Ta2Si (I4/mcm), +2.4% biaxial strain in the (110) plane
functional: PET-OMAD-S (machine-learned potential)
volume: 16.3 Å³ per atom

CaPbO2S (P4mm, no. 99)
functional: r2SCAN
volume: 18.8 Å³ per atom